Calculated properties

[r2SCAN] orthorhombic CoPd₂Sn₃Te₃ (space group Pca2₁): net magnetisation per formula unit = 0.00 Bohr magnetons
[OFR2] rutile-type MnF₂ (remark: in its own antiferromagnetic order): net magnetisation per formula unit = 0.00 Bohr magnetons
[r2SCAN] tetragonal LiFeRhF₆ (space group P4₂nm) (remark: another spin order may be lower): net magnetisation per formula unit = 4.00 Bohr magnetons
[HSEsol] tetragonal Ga₅Al₃As₈ (space group P4̄): net magnetisation per formula unit = 0.00 Bohr magnetons